Computed values

With DFT (r2SCAN), we obtain for trigonal potassium magnesium cadmium hydride K3Mg2CdH9 (P-3m1) an electron mass (in the ab plane) of 0.32 m_e and an electron mass (along c) of 0.34 m_e.